First-principles data

Q: What does DFT (PBEsol) give for cubic CuY3N (Pm-3m)?
A: The average DOS within approximately ±0.2 eV of the Fermi level is 1.258 states/eV per atom, the VRH shear modulus G is 41.17 GPa, the E_Hill is 107.2 GPa, the C11 is 145.1 GPa, the C12 is 62.30 GPa and the C44 is 41.02 GPa.

Task: estimate the hybrid DFT (HSE06) result for hexagonal KCa(CO3)F (P-6m2).
Answer: computed minimum direct band gap 6.17 eV and bandgap calculated with spin–orbit coupling (SOC) 6.17 eV